Computed values

Task: estimate the r2SCAN+rVV10 result for olivine-type Ca2SnS4 (T = 600 K).
Answer: 50% thermal conductivity accumulation frequency at 100 nm grain size 46 cm^-1 and 90% thermal conductivity accumulation frequency at 100 nm grain size 131 cm^-1

Task: estimate the DFT-r2SCAN result for CaMgSn in P4/nmm (T = 300 K).
Answer: grain-interior phonon thermal conductivity parallel to a at 100 nm grain size 3.4 W m⁻¹ K⁻¹, lattice thermal conductivity along the b axis within a single 100 nm grain 3.4 W m⁻¹ K⁻¹ and c-axis lattice thermal conductivity of a single 100 nm grain 2.4 W m⁻¹ K⁻¹

Q: What does r2SCAN+U give for SrVO3 in P4/mbm?
A: The magnetization M is 0.0 μB/atom.

Q: What does r2SCAN+rVV10 give for BaYMnSe4 in P-1?
A: The Vzz(Mn) is 5.88 ×10²¹ V/m², the Mn quadrupolar asymmetry parameter ηQ is 0.19, the Mn quadrupolar coupling magnitude is 47.0 MHz and the frequency of the uppermost Mn NQR line is 14.0 MHz.

Task: estimate the PET-MAD-S 1.6 (machine-learned potential) result for SrLa3Al8 in P3m1.
Answer: elastic constant C44 39.64 GPa, Hill-averaged Poisson ratio 0.231, longitudinal sound speed in the polycrystalline material 4.747 km s⁻¹, transverse elastic wave velocity in the polycrystal 2.809 km s⁻¹ and θD from elastic constants 326.5 K

Task: estimate the DFT-r2SCAN result for Ca2PdAl3 in P6_3/mmc.
Answer: Drude plasma energy ħΩ_p 3.81 eV, Fermi-surface rms average of vF 5.55 ×10⁵ m/s, product of resistivity and mean free path 19.7 ×10⁻¹⁶ Ω m², minimum plasma frequency 3.33 eV, maximum Drude plasma frequency 4.02 eV and ρλ product along the best axis 18.8 ×10⁻¹⁶ Ω m²

Q: What does DFT-r2SCAN give for Zr6Zn2In in Immm?
A: The computed E_gap is 0.0 eV.

Task: estimate the HSE06 + SOC result for electron carriers in Ca2ZnWN4 in Pmn2_1.
Answer: Seebeck coefficient α for a doping density of 1e+18/cm³ at 600 K -675 uV/K, Seebeck coefficient α for a doping density of 1e+19/cm³ at 600 K -476 uV/K, Seebeck coefficient α for a doping density of 1e+20/cm³ at 600 K -278 uV/K and Seebeck coefficient α for a doping density of 1e+21/cm³ at 600 K -90 uV/K

Task: estimate the r2SCAN+rVV10 result for Au2(Se6)(AsF6)2 in P-1.
Answer: elastic constant C11 34.3 GPa, elastic constant C12 17.6 GPa, elastic constant C13 23.3 GPa, elastic constant C22 80.7 GPa, elastic constant C23 22.5 GPa and elastic constant C33 41.8 GPa

Q: What does r2SCAN+rVV10 give for InPa2Se6 in C2/m?
A: The electronic DOS at the Fermi energy is 0.29 per eV per atom.

Q: What does optB88-vdW give for NiCu4 in P4_2/m?
A: The DOS within ~0.4 eV of EF is 0.497 states/eV per atom.

Q: What does r2SCAN+rVV10 give for BaIn3Bi3 in R-3?
A: The average QTAIM atomic volume of Ba is 29.5 Å3, the average QTAIM atomic volume of In is 30.1 Å3 and the average QTAIM atomic volume of Bi is 43.5 Å3.

Q: What does a fit to the RPA's screening (on r2SCAN's bands) give for LaCuSe2 in P2_1/c?
A: The inverse range of the dielectric screening is 1.28 Å⁻¹.

Q: What does r2SCAN + SOC give for holes in La2Ti2O7 in P21 (remark: The holes are so heavy that they may hop rather than move in bands, which the calculation assumes)?
A: The maximum S²σ/τ at 300 K is 4.8 ×10¹⁰ W/(m K² s).

Task: estimate the r2SCAN+rVV10 result for C7H17Cl2F3N2O4Pt in P-1.
Answer: electron occupation of the 2p subshell per fluorine atom 5.1 and DOS-weighted average of E − E_VBM over occupied F 2p states -6.11 eV

Q: What does DFT-r2SCAN give for ordered WSe0.25S1.75 in P6_3mc?
A: The V/N is 19 Å³ per atom.

Task: estimate the DFT-r2SCAN result for YCdZn in P-62m.
Answer: average Bader charge of Y 1.61 e, average Bader charge of Cd -0.64 e and average Bader charge of Zn -0.97 e

Q: What does DFT-r2SCAN give for Li3Ba2NbN4 in C2/c?
A: The hole Fröhlich parameter αh is 3.96, the h⁺ polaron binding energy is 184 meV and the average LO phonon energy is 44 meV.

Task: estimate the DFT (LDA) result for spinel TiS2 ((110) biaxial strain, ε = -2.25%).
Answer: E_strain 7.549 meV atom⁻¹ and half-trace of the in-plane stress tensor (compression negative) -2.955 GPa

Q: What does DFT-r2SCAN give for Sc3Sb2Se in Immm?
A: The reflectivity (450 nm) is 40 %, the reflectivity (550 nm) is 39 %, the reflectivity (633 nm) is 38 % and the reflectivity (650 nm) is 38 %.

Task: estimate the r2SCAN+rVV10 with HSE06 band edges result for the protactinium vacancy in K3PaSn2S6 in C2/m (at the allowed chemical potentials that minimize its formation energy).
Answer: formation energy E_f of the defect with charge +3 for a Fermi level at the top of the valence band 2.59 eV, formation energy E_f of the defect with charge +1 for a Fermi level at the top of the valence band 3.12 eV, formation energy E_f of the defect with charge -1 for a Fermi level at the top of the valence band 4.08 eV and formation energy E_f of the defect with charge -5 for a Fermi level at the top of the valence band 7.03 eV

Task: estimate the r2SCAN+rVV10 result for Sr16CoCuSi30 in Pmm2.
Answer: V/N 22 Å³ per atom

Q: What does r2SCAN + SOC give for MgHfCoPt in F-43m?
A: The orbital magnetic moment of cobalt with spins along c is 0.049 μ_B, the orbital magnetic moment of platinum with spins along c is 0.030 μ_B and the orbital moment μL of Co for spins parallel to the a axis is 0.052 μ_B.

Task: estimate the r2SCAN+rVV10 result for amorphous Al48Y37Hf15 oxide (remark: a learned potential made the glass).
Answer: density 5.189 g/cc, Young's modulus (Y) 122.929 GPa, cation coordination number (mean) 5.555, average distance between bonded atoms 2.079 Å and ΔE_form -3.557 eV/atom